compound & symmetry & method & result & experimental value \\
\hline
triclinic C$_{10}$H$_{10}$N$_4$S & P$\bar{1}$ & r²SCAN+rVV10 & E_above_hull 248 meV/atom; atomization energy per atom 4.87 eV atom⁻¹; mass per unit volume 1.48 g/cc & - \\
triclinic C$_{15}$H$_{11}$ClLiN$_3$O$_4$ & P$\bar{1}$ & r²SCAN+rVV10 & E_above_hull 471 meV/atom; atomization energy per atom 4.96 eV atom⁻¹; mass per unit volume 1.63 g/cc & - \\
In2GeSe4 & C2/m & r²SCAN+rVV10 & E_above_hull 64 meV/atom; atomization energy per atom 3.38 eV atom⁻¹; mass per unit volume 5.89 g/cc & - \\
tetragonal FrLiMgS$_2$ & I$\bar{4}$m2 & r²SCAN+rVV10 & E_above_hull 0.0 meV/atom; mass per unit volume 4.22 g/cc; ΔH$_f$ (incl. SOC) -1.592 eV atom⁻¹ & - \\
orthorhombic tungsten(VI) oxide & Pbcm & DFT-r2SCAN & E_above_hull 7 meV/atom; atomization energy per atom 6.43 eV atom⁻¹; mass per unit volume 6.89 g/cc; ΔH$_f$ (incl. SOC) -2.291 eV atom⁻¹ & WO3 (P21/c): cohesive energy = 2439.8 kJ/mol (standard enthalpy of atomisation at 298 K), formation enthalpy = -201.45 kcal/mol (298 K, yellow form); WO3 (monoclinic, P21/c): density = 7.2 g/cm³ \\
orthorhombic KCaP$_3$O$_9$ & Pnma & DFT-r2SCAN & E_above_hull 6 meV/atom; atomization energy per atom 5.39 eV atom⁻¹; mass per unit volume 2.31 g/cc & - \\
monoclinic K$_3$Na$_2$TlF$_6$ & C2/m & DFT-r2SCAN & E_above_hull 61 meV/atom; atomization energy per atom 3.71 eV atom⁻¹; mass per unit volume 3.89 g/cc; ΔH$_f$ (incl. SOC) -2.686 eV atom⁻¹ & - \\
Ba2ZnZrSe5 & Cmc21 & r²SCAN+rVV10 & E_above_hull 24 meV/atom; atomization energy per atom 4.64 eV atom⁻¹; mass per unit volume 5.49 g/cc & - \\